Calculated properties

r²SCAN run on Zn2OCl2 (Fddd) finished: average volume per atom = 16.9 Å³ per atom
r2SCAN+U run on Sr₆Ca₂Mn₃Fe₅O₂₄ (P2, No. 3) finished: Fe–O nearest-neighbor distance = 1.89 Å, Mn–O nearest-neighbor distance = 1.89 Å, Ca–O nearest-neighbor distance = 2.50 Å, Sr–O nearest-neighbor distance = 2.58 Å
r²SCAN run on CsRb2Ir3O6 (Cm) finished: computed electronic band gap = 2.04 eV
HSE run on K₂NaMoF₆ (Fm-3m, No. 225) finished: computed minimum direct band gap = 4.49 eV